When SnZn$_{2}$SiO$_{6}$ (R3) (+3.6% biaxial strain parallel to (11-20), zero out-of-plane strain) is calculated with hybrid DFT (HSE06), the calculated band-gap energy is 3.22 eV.

We ran DD-RSH-CAM on N2SeS2O2 (C2/c) (at 1.5 GPa) and found that its calculated band-gap energy is 2.99 eV.

When nickel disilicide/zinc sulfide (001) is calculated with r²SCAN with HSE06 band edges (remark: this method failed a lab check: a barrier's change between two contacts on one III–V crystal; this method failed a lab check: a barrier's change between two nitrides or other such compounds on Si or Ge), the n-type Schottky barrier is 1.56 eV and the p-type Schottky barrier is 1.80 eV.

When NdCsS$_{2}$ (P6$_{3}$/mmc) is calculated with r²SCAN+rVV10, the average Cs Bader charge is 0.78 e, the average Nd Bader charge is 1.97 e and the average S Bader charge is -1.37 e.

When Mn$_{3}$Zn$_{2}$O$_{8}$ (P6$_{3}$mc) is calculated with r²SCAN+U, the B$_{0}$ is 169 GPa.

When ZnCuSc$_{2}$ (Fm-3m) is calculated with DFT (r2SCAN), the average volume of scandium atoms by Bader partitioning is 11.9 Å^3, the average volume of copper atoms by Bader partitioning is 23.3 Å^3 and the average volume of zinc atoms by Bader partitioning is 23.8 Å^3.

We ran r²SCAN with spin–orbit coupling on Zn$_{4}$Te$_{3}$Se (P-43m) and found that its intrinsic S at 900 K is -390 μV/K.

When NiGaS2 (I212121) is calculated with r²SCAN+rVV10, the ΔH$_{f}$ is -0.62 eV atom⁻¹.

We ran DFT (r2SCAN) on Y5AsS4 (Immm) and found that its reflectance dip wavelength is 480 nm and its reflectivity at the dip wavelength is 8 %.

We ran DFT (r2SCAN) on Cr2Co3Ir3 (Pm) and found that its N_3d(E$_{F}$) of Cr in states/(eV·Cr atom) is 0.58, its N_3d(E$_{F}$) of Co in states/(eV·Co atom) is 0.65 and its N_5d(E$_{F}$) of Ir in states/(eV·Ir atom) is 0.40.

When a cobalt dopant on a cadmium site in cadmium sulfide (CdS) (P6$_{3}$mc) (Wyckoff position 2b at (1/3, 2/3, 0.17)) is calculated with r²SCAN+rVV10 with HSE06 band edges (remark: further charges may be stable), the (+/0) thermodynamic transition level above the valence band edge is 0.23 eV and the (+/0) thermodynamic transition level below the conduction band edge is 1.94 eV.

We ran DFT (r2SCAN) on CuPO$_{4}$ (P2$_{1}$/c) and found that its ΔH$_{f}$ is -1.57 eV atom⁻¹.